{"formula": "IrCd₂", "sg": "Fm3̄m", "xc": "PET-OMAD-S (machine-learned potential)", "unit cell volume (12 atoms) [Å³]": 247.8, "volume per atom [Å³]": 20.65}